| Compound | Symmetry | Method | Volume [Å³/atom] |
|---|---|---|---|
| ordered Hf0.5Zr0.5 | P-6m2 | r2SCAN | 22.9 |
| ordered Ga0.5Al0.5Te | I-42d | r²SCANh | 32.4 |